Simulation summary

CsTlO2 (space group #160) by PBEsol -> volume of the conventional unit cell (hexagonal axes) 217.1 Å³, number of atoms in the cell 12
LiIn2GaAs2Te2 (space group #115) by r²SCAN+rVV10 -> cell volume 228.5 Å³, number of atoms in the cell 8
Ba2Ca (space group #166) by r²SCAN -> unit cell volume (hexagonal axes) 529.9 Å³, number of atoms in the cell 9, volume per atom 58.88 Å³
NaYS2 (space group #141) by PET-OMat-S (machine-learned potential) -> volume of the unit cell 359.5 Å³, number of atoms in the cell 16
CdHg2Zn3Te6 (space group #25) by Stillinger-Weber (force field) -> unit cell volume 371.6 Å³, number of formula units Z 1
K2PuSnBr8 (space group #10) by r²SCAN+rVV10 -> unit cell volume (Z = 1) 436.8 Å³, volume per atom 36.40 Å³
RbCd2 (space group #74) by LDA -> unit cell volume (Z = 4) 360.5 Å³
Y4Co3IO14 (space group #166) by r²SCAN+U -> unit cell volume (hexagonal axes, Z = 3) 770.9 Å³
Ag3AuSe2 (space group R32) by r²SCAN -> unit cell volume (hexagonal axes, Z = 3) 462.6 Å³
ScNiC2 (space group P4/nmm) by r²SCAN -> volume of the conventional unit cell (8 atoms) 81.28 Å³
Zr2Fe7 (space group C2/m) by r²SCAN -> volume of the conventional unit cell (Z = 2) 252.0 Å³, volume per atom 14.00 Å³
Ba2In7Sn (space group #115) by PET-MAD-S 1.6 (machine-learned potential) -> unit cell volume 304.5 Å³, number of atoms in the cell 10, volume per atom 30.45 Å³
Co3Ni2Si10 (space group #71) by r²SCAN -> conventional cell volume 378.2 Å³, number of formula units Z 2
Ta3Ge (space group #82) by r²SCAN -> volume of the conventional unit cell (Z = 8) 551.7 Å³
NaLa12Sn2VO24 (space group #146) by r²SCAN -> volume of the conventional unit cell (hexagonal axes) 2056 Å³, number of formula units Z 3
KCd2Hg2Sb3 (space group #166) by PBEsol -> unit cell volume (hexagonal axes) 734.6 Å³, number of formula units Z 3
trigonal Te (space group P3221) by PBEsol+D3(BJ) -> conventional cell volume 92.50 Å³, number of atoms in the cell 3
NaLaAuP (space group #216) by r²SCAN -> unit cell volume (16 atoms) 370.5 Å³, volume per atom 23.15 Å³
RbAu4In2 (space group #140) by r²SCAN -> conventional cell volume (Z = 4) 667.6 Å³
LuSnO (space group #129) by PBEsol -> unit cell volume (Z = 2) 112.3 Å³
W2Ti2S3Te5 (space group P3m1) by r²SCAN+rVV10 -> cell volume V 280.2 Å³, number of formula units Z 1
CrHBr4 (space group #15) by r²SCAN+U+rVV10 -> unit-cell volume 672.7 Å³, number of atoms in the cell 24, volume per atom 28.03 Å³
HfPdAgAl (space group #216) by r²SCAN -> volume of the conventional unit cell (Z = 4) 270.4 Å³
Ta2NbP3 (space group #26) by MACE-MPA-0 (machine-learned potential) -> unit cell volume (Z = 2) 191.9 Å³
Hf4CoGa (space group #124) by r²SCAN -> unit cell volume 225.5 Å³, number of atoms in the cell 12, volume per atom 18.79 Å³
LaBi2O4Br (space group P4/mmm) by LDA -> cell volume (8 atoms) 142.8 Å³
Tl3HgNp3S8 (space group P-1) by r²SCAN+rVV10 -> unit cell volume 412.8 Å³, number of atoms in the cell 15
NiSe (space group P-3m1) by rVV10 -> unit-cell volume 77.56 Å³, number of atoms in the cell 4
IrZnGa (space group #43) by r²SCAN -> volume of the unit cell (24 atoms) 334.3 Å³, volume per atom 13.93 Å³
AgCu2Zn3 (space group #123) by r²SCAN+SOC -> unit cell volume 80.84 Å³, number of formula units Z 1, volume per atom 13.47 Å³
NbPt (space group Pnma) by HSE06 -> unit cell volume (Z = 8) 262.0 Å³, volume per atom 16.38 Å³
Ag2HgSnSe2S2 (space group #5) by r²SCAN+rVV10 -> cell volume (16 atoms) 411.7 Å³